DFT-r2SCAN gives orthorhombic Ca2La3Ge5 in C2221 a magnetic moment of 0.00 μB per formula unit.
DFT-r2SCAN gives trigonal ZrNbC2 in P-3m1 a magnetic moment of 0.00 μB per formula unit.
DFT-PBE predicts that monoclinic MgMnS2 in C2/m has a magnetic moment of 0.00 μB per formula unit.
r2SCAN+rVV10 gives 2H-niobium diselenide (remark: the magnetic order is undecided) a magnetic moment of 0.88 μB per formula unit.
DFT-r2SCAN gives monoclinic NiScO3 in P21/c a magnetic moment of 1.0 μB per formula unit.
DFT-r2SCAN predicts that orthorhombic LaMnSi2 in Cmcm (remark: other calculations of this phase find no net moment) has a magnetic moment of 3.10 μB per formula unit.
HSEsol predicts that trigonal FeCo3Pd2 in P3m1 (remark: another spin order may be lower) has a magnetic moment of 10.10 μB per formula unit.
DFT-r2SCAN predicts that orthorhombic Sc5MgIn2 in Amm2 (remark: the magnetic order is undecided) has a magnetic moment of 2.57 μB per formula unit.
r2SCAN+rVV10 gives monoclinic Ni2GaAlS5 in C2/m a magnetic moment of 0.00 μB per formula unit.
r2SCAN+rVV10 gives hexagonal Zr2ZnAl3 in P63/mmc (remark: the magnetic order is undecided) a magnetic moment of 0.41 μB per formula unit.
DFT-r2SCAN predicts that tetragonal Sc3CrRu4 in P4/mmm has a magnetic moment of 0.00 μB per formula unit.
r2SCAN+rVV10 gives hexagonal ScZrS2 in P63/mmc a magnetic moment of 0.00 μB per formula unit.
DFT-r2SCAN gives CaMg2(AsO4)2 in R-3 a magnetic moment of 0.00 μB per formula unit.
DFT-r2SCAN predicts that defect chalcopyrite cadmium indium selenide in I-4 has a magnetic moment of 0.00 μB per formula unit.
r2SCAN+U predicts that monoclinic Na5Ni2O7 in C2/m (remark: the magnetic order is undecided) has a magnetic moment of 1.00 μB per formula unit.
r2SCAN+rVV10 gives Mn2NCl in Pna21 a magnetic moment of 0.00 μB per formula unit.
rSCAN predicts that tetragonal LaMn2Ge2 in I4/mmm (remark: other calculations of this phase find no net moment) has a magnetic moment of 6.51 μB per formula unit.
r2SCAN0 predicts that rhombohedral Zn8HfTi7F48 in R-3 has a magnetic moment of 0.00 μB per formula unit.
DFT-PBE predicts that MnCo3 in P2/m (remark: another spin order may be lower) has a magnetic moment of 8.21 μB per formula unit.
DFT-PBE predicts that monoclinic Nd2RuOs3B4 in C2 (remark: 4f moments left out) has a magnetic moment of 0.00 μB per formula unit.
DFT-PBEsol gives tetragonal Sr2HfRuO6 in P4/mmm (remark: not the ground state; doubtful) a magnetic moment of 0.94 μB per formula unit.
rMS-RPBEl predicts that monoclinic PrCoC2 in Cc (remark: other calculations of this phase find no net moment) has a magnetic moment of 1.98 μB per formula unit.
r2SCAN+rVV10 gives orthorhombic Si2SbAs3 in Pbam a magnetic moment of 0.00 μB per formula unit.
r2SCAN+U predicts that Ni2CoO4 in Pmma has a magnetic moment of 0.00 μB per formula unit.